According to GGA-PBEsol, GdTl₃ in #221 has a current weighted mean free path at 300 K of 7.8 nm and a size of the currents spin polarisation of 0.0 %.

At the GGA-PBEsol level, Cr23C6-type Co₂₃B₆ shows a current weighted mean free path at 300 K of 13 nm and a currents spin polarisation towards the majority of 79 %.